Calculated properties

r2SCAN meta-GGA gives orthorhombic CuCa2O3 (Immm) an energy above the convex hull of 0.0 meV/atom, a cohesive energy of 5.18 eV per atom and a calculated density of 4.28 g/cm3. In the lab, CuCa2O3 (Immm) shows a density of 4.28 g/cm³ (single crystal, directly measured density).
r2SCAN+rVV10 predicts that monoclinic SnNaICl2 (P2_1/m) has an energy above the convex hull of 45 meV/atom, a cohesive energy of 3.08 eV per atom, a calculated density of 3.62 g/cm3 and a formation enthalpy with spin-orbit coupling of -1.339 eV per atom.
r2SCAN+rVV10 predicts that orthorhombic AgHI2 (Pccm) has an energy above the convex hull of 42 meV/atom, a cohesive energy of 2.20 eV per atom, a calculated density of 5.03 g/cm3 and a formation enthalpy with spin-orbit coupling of -0.081 eV per atom.
r2SCAN+U gives triclinic PuMnAg2O6 (P-1) an energy above the convex hull of 175 meV/atom and a calculated density of 8.24 g/cm3.